First-principles data

Q: What does PBE0 give for CsWO2(AsO4) (Fddd)?
A: The net moment per formula unit is 0.00 μB.

Task: estimate the TASK result for SrIrRhO6 (P-31m) (remark: another spin order may be lower).
Answer: net moment per formula unit 2.10 μB